Calculated properties

When NaSc2BiO6 (space group R3) is calculated with HLE17 (remark: doubtful), the harmonic mean of the directional hole effective masses is 5.582 m_e.
When RhGeO4 (space group Cmmm) is calculated with r2SCAN, the longest Rh–neighbour distance in the first coordination sphere is 1.977 Å.
When the (100) surface of Ga2STe2 (space group Imm2) (6.2 Å film) is calculated with PBEsol, the surface IP is 5.40 eV.
When K₂Al₂O(OH)₆ (space group Aea2, #41) is calculated with r2SCAN, the compression modulus is 34 GPa.